Calculated properties

According to r2SCAN meta-GGA, Al8Sc3Y [P3m1, #156] has an energy above the convex hull of 16 meV per atom, an energy of cohesion of 4.27 eV atom⁻¹, a density of states at the Fermi level of 0.56 per eV per atom, a γ_bare of 15.7 mJ/(mol K²) and a theoretical density of 3.28 g/cm3.
According to DFT (PBEsol), RuSi [P4/nmm, #129] has a lowest zone-center optical phonon frequency (negative if imaginary) of 146.7 cm-1, an average linear thermal expansion coefficient at room temperature of 5.906 10⁻⁶/K, a Grüneisen constant γ at room temperature of 1.443, a Cp (300 K) of 43.92 J/(mol K) and an entropy at 298.15 K of 47.68 J/(mol K).
According to r2SCAN meta-GGA, ordered Mg0.5Hg0.5O [R-3m, #166] has a lowest zone-center optical phonon frequency (negative if imaginary) of 129.5 cm-1, an average linear thermal expansion coefficient at room temperature of 10.47 10⁻⁶/K, a linear thermal expansivity normal to the c-axis at room temperature of 13.76 10⁻⁶/K, a linear thermal expansion coefficient parallel to the c axis at room temperature of 3.878 10⁻⁶/K, a Grüneisen constant γ at room temperature of 1.253 and a Cp (300 K) of 40.22 J/(mol K).
According to PBEsol+DMFT, L12 Co3Ta (uniaxial strain ∥ [111]: +1.5%) has a Sommerfeld coefficient of 11.668 mJ/(mol K²).
According to PBEsol+DMFT, Ga3Fe2 [P-3m1, #164] has a Sommerfeld coefficient of 50.40 mJ/(mol K²).
At the r²SCAN, harmonic level, PaRbO3 [Pm-3m, #221] shows a r2SCAN vibrational entropy at 298 K of 141.0 J/(mol K), a highest optical phonon frequency at the Gamma point calculated with r2SCAN without LO/TO splitting of 401 cm-1, a frequency of the leading phonon instability in r²SCAN (negative, 0 if no mode is unstable) of 0 cm-1, a lowest Γ-point optical phonon wavenumber from r2SCAN (negative values denote imaginary modes) of 107 cm-1, a mode-averaged phonon frequency ω_avg from the r2SCAN meta-GGA of 238 cm-1 and a zero-point energy (r2SCAN) of 44.2 meV per atom.
At the r²SCAN+rVV10 level, a-AgTeSe (atomic ratio Ag:Te:Se = 6:87:7) (remark: a learned potential made the glass) shows a phonon entropy at room temperature of 6.22 k_B per atom and a ZPVE of 16.0 meV per atom.
According to PBEsol+DMFT, Pb3SnMo12 [Fm-3, #202] has a Sommerfeld coefficient of 25.33 mJ/(mol K²).
At the r2SCAN meta-GGA level, GaIn2Ag2 [C2/m, #12] shows an energy above the convex hull of 103 meV per atom, an energy of cohesion of 2.62 eV atom⁻¹, a density of states at the Fermi level of 0.33 per eV per atom, a γ_bare of 3.90 mJ/(mol K²) and a theoretical density of 8.03 g/cm3.
At the r2SCAN meta-GGA level, Al3Pd2Gd [P6/mmm, #191] shows an energy above the convex hull of 0.0 meV per atom, an energy of cohesion of 4.71 eV atom⁻¹, a density of states at the Fermi level of 0.39 per eV per atom, a γ_bare of 5.52 mJ/(mol K²) and a theoretical density of 7.08 g/cm3.
At the PBEsol+DMFT level, In2Co [Fddd, #70] shows a Sommerfeld coefficient of 8.724 mJ/(mol K²).
According to r2SCAN meta-GGA, α-Zr5Si4 has an isochoric molar heat capacity at 50 K of 33.3 J/(mol K), an isochoric molar heat capacity at 100 K of 104.4 J/(mol K), an isochoric molar heat capacity at 200 K of 176.4 J/(mol K), an isochoric molar heat capacity at 298 K of 199.8 J/(mol K), an isochoric molar heat capacity at 600 K of 217.8 J/(mol K) and an isochoric molar heat capacity at 1000 K of 222.3 J/(mol K).
According to r2SCAN meta-GGA, CdBaPF [P4/nmm, #129] has a vibrational entropy S_vib at T = 50 K of 19.2 J/(mol K), a vibrational entropy S_vib at T = 100 K of 53.2 J/(mol K), a vibrational entropy S_vib at T = 200 K of 107.6 J/(mol K), a vibrational entropy S_vib at T = 298 K of 144.0 J/(mol K), a vibrational entropy S_vib at T = 600 K of 211.6 J/(mol K) and a vibrational entropy S_vib at T = 1000 K of 262.0 J/(mol K).
According to r2SCAN meta-GGA, Cu3Ni12Fe [P4/mmm, #123] has an energy above the convex hull of 40 meV per atom, an energy of cohesion of 4.50 eV atom⁻¹, a density of states at the Fermi level of 0.79 per eV per atom, a γ_bare of 29.6 mJ/(mol K²) and a theoretical density of 9.19 g/cm3.
According to r²SCAN+rVV10, Ca2SrTe3 [Immm, #71] has an isochoric molar heat capacity at 50 K of 69.0 J/(mol K), an isochoric molar heat capacity at 100 K of 117.6 J/(mol K), an isochoric molar heat capacity at 200 K of 140.4 J/(mol K), an isochoric molar heat capacity at 298 K of 145.2 J/(mol K), an isochoric molar heat capacity at 600 K of 148.8 J/(mol K) and an isochoric molar heat capacity at 1000 K of 149.4 J/(mol K).
At the r2SCAN meta-GGA level, Ir2Mg2Si [Immm, #71] shows an energy above the convex hull of 12 meV per atom, an energy of cohesion of 5.09 eV atom⁻¹, a density of states at the Fermi level of 0.37 per eV per atom, a γ_bare of 4.35 mJ/(mol K²), a theoretical density of 9.25 g/cm3 and a formation energy with SOC of -0.609 eV atom⁻¹.